DFT results

ZrAu6In (space group C2/m)
functional: r2SCAN
unscreened Drude ħω_p: 3.86 eV
smallest principal Drude plasma energy ħω_p: 2.99 eV
lowest volume plasmon energy E_p: 11.17 eV
LSPR quality factor −ε′/ε″ (λ = 633 nm): 0.33
solar energy absorption of an opaque layer: 36 %
VLT (10 nm film): 19 %

CaNiSi (space group C2/m)
functional: r2SCAN
unscreened Drude ħω_p: 3.61 eV
smallest principal Drude plasma energy ħω_p: 1.92 eV
lowest volume plasmon energy E_p: 13.72 eV
LSPR quality factor −ε′/ε″ (λ = 633 nm): 0.21
solar energy absorption of an opaque layer: 48 %
VLT (10 nm film): 39 %